[r2SCAN+rVV10] tetragonal AgHg2AlTe4 (#121): C11 = 59.3 GPa, C12 = 39.7 GPa, C13 = 40.5 GPa, C33 = 55.7 GPa, C44 = 21.1 GPa, C66 = 20.9 GPa
[r2SCAN meta-GGA] ZrCuSiAs-type LaMnAsO: C11 = 158 GPa, C12 = 37.7 GPa, C13 = 46.5 GPa, C33 = 96.8 GPa, C44 = 36.3 GPa, C66 = 54.7 GPa
[r2SCAN meta-GGA] tetragonal Zn5SeS4 (#119): C11 = 131 GPa, C12 = 34.4 GPa, C13 = 61.6 GPa, C33 = 103 GPa, C44 = 47.8 GPa, C66 = 21.1 GPa
[r2SCAN meta-GGA] Sr2CoCuSn4 (Amm2): C11 = 109 GPa, C12 = 30.9 GPa, C13 = 41.1 GPa, C22 = 81.7 GPa, C23 = 30.9 GPa, C33 = 103 GPa
[r2SCAN meta-GGA] tetragonal Zr3Mn2Al (#123): C11 = 145 GPa, C12 = 61.3 GPa, C13 = 69.5 GPa, C33 = 137 GPa, C44 = 78.7 GPa, C66 = 50.6 GPa
[r2SCAN meta-GGA] tetragonal Ag4Au5Sn (#123) (remark: elastically unstable): C11 = 109 GPa, C12 = 111 GPa, C13 = 103 GPa, C33 = 156 GPa, C44 = 28.0 GPa, C66 = 53.8 GPa
[r2SCAN meta-GGA] SrRh2Sb2 (C2/m): C44 = 16.5 GPa, C55 = 41.9 GPa, C66 = 44.8 GPa, C15 = 6.4 GPa, C25 = -2.4 GPa, C35 = -0.7 GPa
[r2SCAN meta-GGA] kingstonite (Rh3S4) (C2/m): C46 = -4.1 GPa
[r2SCAN meta-GGA] monoclinic Ca3NiZn3 (#12): C11 = 53.1 GPa, C12 = 33.1 GPa, C13 = 27.9 GPa, C22 = 52.6 GPa, C23 = 39.9 GPa, C33 = 72.9 GPa
[r2SCAN+rVV10] triclinic C14H22O8P2S2 (#2): C24 = -0.5 GPa, C25 = 2.2 GPa, C26 = 0.5 GPa, C34 = 4.8 GPa, C35 = -0.1 GPa, C36 = -1.9 GPa
[r2SCAN+U] monoclinic V6O13 (#8): C46 = -0.5 GPa
[r2SCAN+rVV10] C8H7CoNO5 (P-1): C45 = 2.5 GPa, C46 = -2.3 GPa, C56 = 7.2 GPa
[r2SCAN meta-GGA] monoclinic PdSO4 (#15): C11 = 74.8 GPa, C12 = 25.9 GPa, C13 = 27.1 GPa, C22 = 22.7 GPa, C23 = 15.7 GPa, C33 = 62.7 GPa
[r2SCAN meta-GGA] La4Ge2Bi (I-42d): C11 = 86.7 GPa, C12 = 16.5 GPa, C13 = 32.8 GPa, C33 = 104 GPa, C44 = 23.7 GPa, C66 = 21.0 GPa
[r2SCAN+rVV10] triclinic C5H8BrIN2OS (#2): C11 = 20.5 GPa, C12 = 9.1 GPa, C13 = 6.6 GPa, C22 = 29.9 GPa, C23 = 15.6 GPa, C33 = 18.3 GPa
[r2SCAN+rVV10] SrCa4Se5 (C2/m): C44 = 32.1 GPa, C55 = 38.2 GPa, C66 = 46.5 GPa, C15 = -4.2 GPa, C25 = -8.8 GPa, C35 = 12.6 GPa